DFT results

rubidium iridium fluoride (RbIrF7) in P-1 by r²SCAN => ρ_calc 4.81 g/cm^3, decomposition energy (negative if stable) 2 meV/atom, E_coh 3.48 eV/atom, DOS at the Fermi level 0.46 per eV per atom
TlCs2ICl4 in P4/mmm by r²SCAN => ρ_calc 3.53 g/cm^3, decomposition energy (negative if stable) 97 meV/atom, E_coh 2.70 eV/atom
La2Si2O7 in C2/m by r²SCAN => ρ_calc 4.58 g/cm^3, decomposition energy (negative if stable) 62 meV/atom, E_coh 6.80 eV/atom; vs expt.: La2Si2O7 (monoclinic, P21/c): density 4.85 g/cm³
beryllium molybdenum oxide (BeMoO4) in F-43m by PBEsol => ρ_calc 2.370 g/cm^3, mean NN distance 1.640 angstrom, unit-cell edge length a 7.794 angstrom, average Mo-site bond length (4 nearest neighbors) 1.759 angstrom
Mg2MnPBr3 in P-3m1 by r²SCAN+rVV10 => ρ_calc 3.80 g/cm^3, decomposition energy (negative if stable) 37 meV/atom, E_coh 3.45 eV/atom
rubidium scandium oxide (RbScO2) in P63/mmc by r²SCAN+rVV10 => ρ_calc 4.67 g/cm^3, decomposition energy (negative if stable) -48 meV/atom, E_coh 5.69 eV/atom
thorium iron silicide (ThFe2Si2) in I4/mmm, spin polarisation off by r²SCAN => ρ_calc 8.54 g/cm^3, E_coh 5.43 eV/atom, DOS at the Fermi level 0.65 per eV per atom
potassium tin antimonide (KSnSb) in P63mc by r²SCAN+rVV10 => ρ_calc 4.31 g/cm^3, decomposition energy (negative if stable) -46 meV/atom, E_coh 2.82 eV/atom